GeO2 in I213 by r2SCAN -> magnetic moment 0.00 μB/formula unit
CoPt8 in I4/mmm by optB86b-vdW -> magnetic moment 3.86 μB/formula unit
WFeNi6 in P4/mmm by r2SCAN (remark: another spin order may be lower) -> magnetic moment 5.54 μB/formula unit
CsBiKrF6 in F-43m by r2SCAN -> magnetic moment 0.00 μB/formula unit